Calculated properties

RbCdAlBr6 in P312, no. 149 / r2SCAN-L / unit-cell volume: 308.0 Å³ / number of atoms in the cell: 9 / volume per atom: 34.22 Å³